First-principles data

## Ni2TaTi3 [P4/mmm]
r2SCAN results
ε″ (interband, 0.5 eV): 113
ε″ (interband, 0.75 eV): 70
ε″ (interband, 1 eV): 47
ε″ (interband, 1.25 eV): 36
ε″ (interband, 1.5 eV): 29
ε″ (interband, 2 eV): 15

## SnP [I4mm]
r2SCAN results
Re(ε) at 633 nm: 15
absorptive part ε2 of the complex permittivity for 633 nm light: 12

## As3GaIn5Sb3 [Pmm2], biaxially strained by -0.75% in the (100) plane
PBEsol results
remark: doubtful
extinction coefficient k at 589 nm: 1.575

## tetragonal Ba2Nb5O9(001)/cubic InAs(110)
r²SCAN+rVV10 results
shortest distance across the interface: 3.24 Å
dipole-induced potential shift at the interface: -2.52 eV